With vdW-DF-C09, we obtain for CuNiYZn (R3m) a unit cell volume (hexagonal axes) of 195.8 Å³ and a number of atoms in the cell of 12.
Calculations on GdV (P-3m1) with DFT (r2SCAN) yield a unit-cell volume (Z = 40) of 2030 Å³ and a volume per atom of 25.37 Å³.
Calculations on Bi₂GeTe₄ (R3̄m) with GFN1-xTB (tight binding) yield a volume of the unit cell (hexagonal axes) of 591.6 Å³ and a number of formula units Z of 3.
Calculations on GeO₈Zr₃ (I4̄2m) with rigid-ion Morse (force field) yield a unit cell volume (24 atoms) of 265.9 Å³.